DFT results

Calculations on FeTi10As5 (space group I422) with r²SCAN yield an occupation n_3d per Ti atom of 3.0, a centre of gravity of the occupied Ti 3d states with respect to the Fermi energy of -1.63 eV, an occupation n_3d per Fe atom of 6.8, a centre of gravity of the occupied Fe 3d states with respect to the Fermi energy of -2.25 eV, an occupation n_4s per As atom of 1.5 and a centre of gravity of the occupied As 4s states with respect to the Fermi energy of -12.09 eV.

Calculations on C15H15NO3S (space group P-1) with r2SCAN+rVV10 yield an occupation n_2p per N atom of 3.9, a N 2p-band center vs. VBM (occupied states) of -5.40 eV, an occupation n_3p per S atom of 1.5 and a S 3p-band center vs. VBM (occupied states) of -7.32 eV.

With r²SCAN, we obtain for Ca4In2Al (space group R-3m) an occupation n_5s per In atom of 1.6, a centre of gravity of the occupied In 5s states with respect to the Fermi energy of -5.27 eV, an occupation n_5p per In atom of 3.3, a centre of gravity of the occupied In 5p states with respect to the Fermi energy of -1.12 eV, an occupation n_3p per Al atom of 2.5 and a centre of gravity of the occupied Al 3p states with respect to the Fermi energy of -1.70 eV.

Calculations on Nb6NiAs2 (space group P-62m) with r²SCAN yield an occupation n_4p per As atom of 3.6 and a centre of gravity of the occupied As 4p states with respect to the Fermi energy of -4.85 eV.

Calculations on Ru3Ti2Sc (space group P4/mmm) with r²SCAN yield an occupation n_3d per Sc atom of 1.8, a centre of gravity of the occupied Sc 3d states with respect to the Fermi energy of -2.00 eV, an occupation n_3d per Ti atom of 2.7, a centre of gravity of the occupied Ti 3d states with respect to the Fermi energy of -2.31 eV, an occupation n_4d per Ru atom of 7.4 and a centre of gravity of the occupied Ru 4d states with respect to the Fermi energy of -2.35 eV.

With r2SCAN+rVV10, we obtain for SnLa4Sb2Te (space group I-4m2) an occupation n_5s per Te atom of 1.6, a centre of gravity of the occupied Te 5s states with respect to the Fermi energy of -11.61 eV, an occupation n_5p per Te atom of 4.4 and a centre of gravity of the occupied Te 5p states with respect to the Fermi energy of -3.36 eV.

With r²SCAN, we obtain for CoScLiSb (space group F-43m) an occupation n_3d per Sc atom of 2.2, a Sc 3d-band center vs. VBM (occupied states) of -1.65 eV, an occupation n_3d per Co atom of 8.1, a Co 3d-band center vs. VBM (occupied states) of -1.01 eV, an occupation n_5s per Sb atom of 1.5 and a Sb 5s-band center vs. VBM (occupied states) of -10.31 eV.

With r2SCAN+rVV10, we obtain for Au2AgGeSe4 (space group I222) an occupation n_4d per Ag atom of 9.8, a centre of gravity of the occupied Ag 4d states with respect to the Fermi energy of -3.43 eV, an occupation n_5d per Au atom of 9.6, a centre of gravity of the occupied Au 5d states with respect to the Fermi energy of -3.22 eV, an occupation n_4s per Ge atom of 1.3 and a centre of gravity of the occupied Ge 4s states with respect to the Fermi energy of -9.46 eV.

Calculations on Pr2CeRb3Se6 (space group C2/m) with r2SCAN+rVV10 yield an occupation n_4p per Se atom of 4.9 and a Se 4p-band center vs. VBM (occupied states) of -2.62 eV.

With r²SCAN, we obtain for Sr3IrIn (space group Pmmn) an occupation n_5d per Ir atom of 8.8, a centre of gravity of the occupied Ir 5d states with respect to the Fermi energy of -1.85 eV, an occupation n_5s per In atom of 1.6, a centre of gravity of the occupied In 5s states with respect to the Fermi energy of -5.33 eV, an occupation n_5p per In atom of 2.8 and a centre of gravity of the occupied In 5p states with respect to the Fermi energy of -1.52 eV.

With r²SCAN, we obtain for Ir3Zn2Si (space group Cmmm) an occupation n_5d per Ir atom of 8.3, a centre of gravity of the occupied Ir 5d states with respect to the Fermi energy of -3.29 eV, an occupation n_3d per Zn atom of 10, a centre of gravity of the occupied Zn 3d states with respect to the Fermi energy of -7.42 eV, an occupation n_3p per Si atom of 2.9 and a centre of gravity of the occupied Si 3p states with respect to the Fermi energy of -5.72 eV.

Calculations on VRbF4 (space group C2/c) with r2SCAN+U yield an occupation n_4p per Rb atom of 6.0, a Rb 4p-band center vs. VBM (occupied states) of -10.18 eV, an occupation n_3d per V atom of 2.9, a V 3d-band center vs. VBM (occupied states) of -2.49 eV, an occupation n_2p per F atom of 5.7 and a F 2p-band center vs. VBM (occupied states) of -4.83 eV.